With GGA-PBEsol, we obtain for ReCaF6 in R-3 (remark: doubtful: this method may have relaxed the cell to another structure than the given one) a unit cell volume (hexagonal axes, Z = 3) of 434.2 Å³.

With r²SCAN, we obtain for SnAg5 in Cmmm a unit cell volume of 219.7 Å³ and a number of formula units Z of 2.

With MACE-MPA-0+D3(BJ) (machine-learned potential), we obtain for Al2S3 in Cc a unit cell volume (Z = 4) of 423.8 Å³ and a volume per atom of 21.19 Å³.

Calculations on BeH2F2 in P43212 with GGA-PBE yield a unit cell volume of 191.4 Å³, a number of atoms in the cell of 20 and a volume per atom of 9.570 Å³.

Calculations on Mn2Ir3Zn in P4/mmm with GGA-PBEsol (remark: not the ground state) yield a unit cell volume of 76.90 Å³, a number of atoms in the cell of 6 and a volume per atom of 12.82 Å³.

With GGA-PBEsol, we obtain for Al2PtMo4Nb in Pm a unit cell volume of 122.2 Å³, a number of atoms in the cell of 8 and a volume per atom of 15.28 Å³.

With GGA-PBEsol, we obtain for AlMnB in C2/m a unit cell volume of 122.7 Å³, a number of formula units Z of 4 and a volume per atom of 10.22 Å³.

With MACE-MPA-0 (machine-learned potential), we obtain for Al2TiYO6 in R3 a unit cell volume (hexagonal axes) of 312.9 Å³ and a number of atoms in the cell of 30.

With HSE, we obtain for Bi3CsF10 in Fm-3m a unit cell volume (Z = 8) of 1794 Å³.

With r²SCAN+U, we obtain for MoLiF4 in P2/m a unit cell volume (6 atoms) of 73.38 Å³.

With PET-OMAD-S+D3(BJ) (machine-learned potential), we obtain for AlB5N6 in P-62m a unit cell volume of 110.6 Å³ and a number of formula units Z of 1.

With r²SCAN, we obtain for YPt2B in P6222 a unit cell volume (12 atoms) of 195.4 Å³.

With r²SCAN+rVV10, we obtain for SbSe2 in C2/m a unit cell volume of 658.6 Å³ and a number of atoms in the cell of 24.

With PET-OMat-S+D3(BJ) (machine-learned potential), we obtain for BaLiH3 in Pm-3m a unit cell volume (5 atoms) of 61.65 Å³ and a volume per atom of 12.33 Å³.

Calculations on CdHgZn3Se5 in Imm2 with GGA-PBEsol yield a unit cell volume (20 atoms) of 494.8 Å³.

With MACE-MPA-0 (machine-learned potential), we obtain for Au4Zr in I4/m a unit cell volume of 184.0 Å³, a number of formula units Z of 2 and a volume per atom of 18.40 Å³.